First-principles data

Calculations on monoclinic cobalt tin tungsten oxide (CoSnWO6) in P2/c with r2SCAN+U+rVV10 yield a net magnetic moment of 0.00 μB/formula unit.